{"formula": "Fr2YCuCl6", "sg": "Fm-3m", "xc": "r2SCAN+rVV10", "electron density of states mass [m_e]": 6.1, "effective density of conduction states at 300 K [per cm³]": 3.8e+20, "distance to the next conduction band [eV]": 0.00, "hole mass [m_e]": 3.0, "hole density of states mass [m_e]": 15, "effective density of valence states at 300 K [per cm³]": 1.5e+21}